Simulation summary

orthorhombic AlTiHf2 (space group No. 51); r²SCAN; occupation n_5d per Hf atom 3.1; mean energy of the filled hafnium 5d states measured from the Fermi level -1.71 eV; occupation n_3d per Ti atom 2.9; mean energy of the filled titanium 3d states measured from the Fermi level -1.28 eV; occupation n_3p per Al atom 2.3; mean energy of the filled aluminum 3p states measured from the Fermi level -3.06 eV
tetragonal PbGa2Te (space group No. 122); G0W0@HSE06 with spin-orbit coupling; E_inv (G0W0, negative for inverted bands) -0.80 eV; energy margin of the topological classification (G0W0) 0.09 eV
Nb (100) (Im-3m)/NbP (001) (I41md) stack; r2SCAN+rVV10; shortest film–substrate distance 2.67 angstrom
KBeTiTe3 (space group P21/m); r2SCAN+rVV10; D(E_F) with spin-orbit interaction 0.11 per eV per atom
monoclinic Cu3Ni4Co (space group No. 10); PBEsol+DMFT; maximum long-time d-shell magnetic moment in the paramagnetic phase 1.176 Bohr magnetons; largest unscreened (instantaneous) d-shell local moment 1.681 Bohr magnetons; quasiparticle mass enhancement 1/Z 2.517
HfZr7N8 (space group C2/m), Se substituting for N (site 4 of 4), 1 in 24; r2SCAN+SOC; density of states N(E) averaged over approximately E_F ± 0.4 eV 0.331 states/eV per atom
monolayer PdSe2 on TiN(110); r2SCAN+rVV10 (remark: the sheet didn't stay whole); unrelaxed work of separation W_sep 2.009 J m⁻²; interface distance d 2.223 angstrom; contact work function 3.059 eV; ΔE_vac on adding the sheet 1.670 eV
monoclinic CaP2O6 (space group No. 9); r²SCAN; bulk elastic modulus 62 GPa